Compound & Space group & Theory & Result \\
\hline
GaIn2AsSb2 & I-4m2, tetragonal & HSE06 hybrid DFT & cell volume 369.3 Å³; number of formula units Z 2; volume per atom 30.78 Å³ \\
PN2Br5 & P1, triclinic & rev-vdW-DF2 & conventional cell volume 250.1 Å³; number of formula units Z 1; volume per atom 31.26 Å³ \\
K2NiF4 (potassium nickel fluoride) & I4/mmm, tetragonal & MACE-MPA-0 (machine-learned potential) & conventional cell volume (Z = 2) 221.6 Å³ \\
MnCu2AsO6 & P1, triclinic & r2SCAN+U & cell volume 99.00 Å³; number of formula units Z 1; volume per atom 9.900 Å³ \\
MgTiN2 & R-3m & PET-MAD-S 1.6 (machine-learned potential) & unit cell volume (hexagonal axes, Z = 3) 118.2 Å³ \\
Cd4AsPAt2 & I-4, tetragonal & r2SCAN meta-GGA & unit cell volume 547.5 Å³; number of formula units Z 2 \\
MgCdPb2Sb4 (magnesium cadmium lead antimonide) & I-4, tetragonal & DFT-LDA & cell volume V 550.0 Å³; number of formula units Z 2 \\
δ-Al3Pd2 & P-3m1, trigonal & optB88-vdW & conventional cell volume 81.49 Å³; number of atoms in the cell 5; volume per atom 16.30 Å³ \\